According to r2SCAN, NiRhZn2 (P4/mmm) has a cell volume V of 50.04 Å³, a number of atoms in the cell of 4 and a volume per atom of 12.51 Å³.
At the r2SCAN+rVV10 level, hexagonal KGeP (P6_3mc, hexagonal) shows a cell volume V (6 atoms) of 148.6 Å³.
At the r2SCAN level, tetragonal Ca2RhO4 (I4_1/acd, tetragonal) shows a cell volume V of 692.7 Å³ and a number of atoms in the cell of 56.
At the PBEsol level, orthorhombic Ti3MoC3 (Cmcm, orthorhombic) shows a cell volume V of 308.0 Å³ and a number of atoms in the cell of 28.
At the LDA level, trigonal Zr3S2Se4 (P3m1, trigonal) shows a cell volume V of 204.9 Å³ and a number of atoms in the cell of 9.
At the r2SCAN level, Sc2Hf2O7 (C2/m) shows a cell volume V of 318.5 Å³ and a number of formula units Z of 2.
According to PBEsol, rhombohedral Cu5Ge (R32, rhombohedral) has a cell volume V (hexagonal axes, 18 atoms) of 213.7 Å³.
According to r2SCAN, Nb5TaGe4 (P4/m) has a cell volume V of 166.6 Å³, a number of formula units Z of 1 and a volume per atom of 16.66 Å³.
At the PET-OMat-S (machine-learned potential) level, rhombohedral CaTlInPbI6 (R3, rhombohedral) shows a cell volume V (hexagonal axes) of 1391 Å³ and a number of formula units Z of 3.
At the PBEsol level, orthorhombic Sc2ZnAl (Pmma, orthorhombic) shows a cell volume V (Z = 2) of 147.1 Å³.
According to r2SCAN, trigonal CdZnO2 (P3m1, trigonal) has a cell volume V of 225.0 Å³, a number of formula units Z of 4 and a volume per atom of 14.06 Å³.
At the PBE+D3 level, orthorhombic ordered In0.5Ga0.5As0.5P0.5 (Pmc2_1, orthorhombic) shows a cell volume V of 197.5 Å³ and a number of atoms in the cell of 8.
At the MACE-MPA-0 (machine-learned potential) level, monoclinic HfZrNb2O8 (Cm, monoclinic) shows a cell volume V of 333.2 Å³ and a number of formula units Z of 2.
At the r2SCAN+D4 level, Mg4ZnSe5 (R3m) shows a cell volume V (hexagonal axes, 30 atoms) of 758.8 Å³ and a volume per atom of 25.29 Å³.
According to r2SCAN+rVV10, α-Mg3Bi2 (P-3m1, trigonal) has a cell volume V (Z = 1) of 137.9 Å³.
At the r2SCAN level, tetragonal NiCuAl2 (P4/mmm, tetragonal) shows a cell volume V of 49.08 Å³, a number of atoms in the cell of 4 and a volume per atom of 12.27 Å³.